First-principles data

F-43m BAs(110) on F-43m ZnS(110) by r2SCAN+rVV10 => work of separation 0.65 J/m², shortest distance across 1.95 Å, interface dipole 0.36 eV
MnV₃O₉ (manganese vanadium oxide) (C2/c) by r2SCAN+U => bulk over shear modulus 1.64, longitudinal sound speed 4.99 km/s, transverse sound speed 2.89 km/s, mean sound speed 3.21 km/s, Debye temperature 387 K, minimum lattice thermal conductivity 0.98 W/(m K)
Cu₂ZnSnSe₂S₂ (Pmn2₁) by r2SCAN0 => volume 21.4 Å³ per atom
Ir₂CuAl₄ intermetallic (R3̄m) by HSE06 => lowest optical phonon at the zone centre (negative if imaginary) 74.46 cm⁻¹
Sc4Ni2Cu3 (P-3m1) by r2SCAN => colour CIELAB (L*) 76, colour CIELAB (a*) 1, colour CIELAB (b*) 7, colour CIELAB (C*) 7
Tm₃Os intermetallic (Pnma) by r2SCAN => states at the Fermi level 0.61 per eV per atom
ZnMnN (zinc manganese nitride) (R3m) by r2SCAN => largest spin moment within a sphere 2.48 μB
kesterite copper zinc germanium sulfide by r2SCAN => electrons per atom (filled shells, Ge 4p) 2.2, electrons per atom (filled shells, S 3p) 4.8, band centre from the valence band top (filled shells, S 3p) -4.24 eV
C₆H₁₈CoHgN₄S₅Sb₂ (P1̄), 121Sb Mössbauer spectroscopy by r2SCAN+rVV10 => mean isomer shift against InSb -3.91 mm/s
CuFeIO₆ (Pc) by r2SCAN => sizes of spin moments (with spin-orbit coupling, Cu) 0.67 μB, sizes of spin moments (with spin-orbit coupling, Fe) 3.84 μB
pyrite-type CdSe₂ by r2SCAN and r2SCAN+rVV10 => highest polar longitudinal frequency 169 cm-1
K₂ZnH₄ (potassium tetrahydridozincate) (Pnma) by r2SCAN => bulk over shear modulus 1.45, longitudinal sound speed 4.11 km/s, transverse sound speed 2.46 km/s, mean sound speed 2.73 km/s, Debye temperature 321 K, minimum lattice thermal conductivity 0.79 W/(m K)
(100) Sr₂Sb₂O₅ surface (Pnma), top layer O, then 2 Sb, from the bulk band edges by HSE06 => surface ionization energy 5.56 eV
Ni7Al (I4/mmm) by PET-OMat-S (machine-learned potential) => lowest optical phonon at the zone centre (negative if imaginary) 151.2 cm⁻¹
In₅Ga₂As₂Sb₅ (R3m), at 2 GPa by r2SCAN => change in volume -3.666 %
Sr₃La₂Co₄FeO₁₅ (P1) by r2SCAN+U (remark: metallic, and in good metals electrons carry most of the heat) => Debye temperature 537 K, minimum lattice thermal conductivity 1.5 W/(m K)
amorphous Sb49Te51 by r2SCAN+rVV10 (remark: a learned potential made the glass; this method failed its lab check; its conductivities tend to be low) => Allen-Feldman thermal conductivity (100 K) 0.155 W/(m K), Allen-Feldman thermal conductivity (150 K) 0.161 W/(m K), Allen-Feldman thermal conductivity (200 K) 0.164 W/(m K), Allen-Feldman thermal conductivity (250 K) 0.165 W/(m K), Allen-Feldman thermal conductivity (400 K) 0.166 W/(m K), Allen-Feldman thermal conductivity (500 K) 0.167 W/(m K)
Cu₂CdGeS₂Se₂ (Fmm2) by PET-MAD-S 1.6 (machine-learned potential) => volume 21.4 Å³ per atom
CdZn₃Se₄ (cadmium zinc selenide) (P4̄m2), +1.5% biaxial strain in the (110) plane, other dimensions held by PBEsol => lowest optical phonon at the zone centre (negative if imaginary) 45.62 cm⁻¹
amorphous HfSiO (atomic ratio Hf:Si:O = 16.7:16.7:66.7), electrons trapped by the film itself, mean over sites by HSE06 (remark: this method missed its lab check; a learned potential made the glass; often inside a band) => vertical level above valence band (charge -1 to -2) 6.65 eV, vertical level below conduction band (charge -1 to -2) -0.71 eV
Y₅MgRh₄ intermetallic (P4/mmm) by r2SCAN => states at the Fermi level 0.55 per eV per atom
Sm₂O₃ (samarium oxide) (Ia3̄), temperature: 300 by Boltzmann equation in PET-OMat, on a structure that the potential relaxed and DFT didn't => share of the lattice thermal conductivity that is tunnelling between modes at 300 K by the Boltzmann equation in a learned potential 8.73 %, share of the heat-carrying phonons' scattering that is by four-phonon collisions at 300 K by the Boltzmann equation in a learned potential 2.7 %, free path beyond which half of the heat is carried at 300 K by the Boltzmann equation in a learned potential 137.7 nm, lattice thermal conductivity along a at 300 K by the Boltzmann equation in a learned potential 8.95 W/(m K), lattice thermal conductivity along b at 300 K by the Boltzmann equation in a learned potential 8.95 W/(m K), lattice thermal conductivity along c at 300 K by the Boltzmann equation in a learned potential 8.95 W/(m K); vs lab value: thermal conductivity 2.07 W/(m K) (cubic, Mn2O3 type)
ZnInAsSe (R3m) by TM (remark: doubtful: the cell isn't fully relaxed) => calculated smallest direct gap 0.390 eV
monoclinic arsenic triselenide (P2₁/c), -3% uniaxial strain along [001], other dimensions held by r2SCAN+D3(BJ) => lowest optical phonon at the zone centre (negative if imaginary) 18.46 cm⁻¹